{"compound": "BiTiNbO6", "space_group": "Pna21", "method": "DD-r²SCANH with spin-orbit coupling", "E_g^dir − E_g (DD-r2SCANH) [eV]": 0.05}
{"compound": "Zn4Si2O7(OH)2·H2O", "space_group": "Imm2", "method": "DD-r²SCANH with spin-orbit coupling", "E_g^dir − E_g (DD-r2SCANH) [eV]": 0.25}
{"compound": "Cu2ZnSiTe2Se2", "space_group": "Fmm2", "method": "DD-r²SCANH with spin-orbit coupling", "E_g^dir − E_g (DD-r2SCANH) [eV]": 0.15}
{"compound": "Ag3AsSe3", "space_group": "R3c", "method": "DD-r²SCANH with spin-orbit coupling", "E_g^dir − E_g (DD-r2SCANH) [eV]": 0.48}
{"compound": "NaInSe2", "space_group": "I41/amd", "method": "DD-r²SCANH with spin-orbit coupling", "E_g^dir − E_g (DD-r2SCANH) [eV]": 0.23}
{"compound": "YInO3", "space_group": "P63cm", "method": "DD-r²SCANH with spin-orbit coupling", "E_g^dir − E_g (DD-r2SCANH) [eV]": 0.29}